Sr6Sn2O (P21/c) by r²SCAN → number of electrons outside the atoms per formula unit 0.91